Calculated properties

- MoVSi (P4/nmm): r2SCAN ρλ along the c-axis 33.09 10⁻¹⁶ Ω m²
- Cu2Ag (P4/nmm), on the lattice of Cu2Sn: PBEsol ρλ along the c-axis 8.928 10⁻¹⁶ Ω m²
- Ag-Cu-Pt compound AgCu$_2$Pt (I$\bar{4}$m2): r2SCAN ρλ along the c-axis 9.716 10⁻¹⁶ Ω m²
- Nb-Ti-Mo compound NbTi$_4$Mo (P3m1): r2SCAN ρλ along the c-axis 13.48 10⁻¹⁶ Ω m²
- Ba-Al-In compound BaAlIn$_3$ (I4mm): PBEsol ρλ along the c-axis 54.07 10⁻¹⁶ Ω m², Poisson's ratio from the Hill-averaged bulk and shear moduli 0.276, longitudinal wave speed c$_L$ in a polycrystal 3.521 km s⁻¹, aggregate shear-wave velocity V$_S$ 1.957 km s⁻¹, elastic-constant Debye temperature T$_D$ 215.3 K
- Cu-Ni-Sn compound CuNiSn$_4$ (P4/mmm): r2SCAN ρλ along the c-axis 10.67 10⁻¹⁶ Ω m²
- BaCu2AsP (I4mm), on the lattice of BaRh2AsP: r2SCAN ρλ along the c-axis 24.16 10⁻¹⁶ Ω m²
- lanthanum zinc phosphide (LaZn$_2$P$_2$) (I4/mmm), on the lattice of LaCu2P2: PBEsol ρλ along the c-axis 7.483 10⁻¹⁶ Ω m²
- calcium rhodium silicide (CaRhSi$_3$) (I4mm), on the lattice of CaRhGe3: PBEsol ρλ along the c-axis 14.20 10⁻¹⁶ Ω m²
- NbGeAs (P4/nmm): PBEsol ρλ along the c-axis 38.02 10⁻¹⁶ Ω m²
- RuRhNiAl3 (P4mm): r2SCAN+rVV10 ρλ along the c-axis 27.80 10⁻¹⁶ Ω m²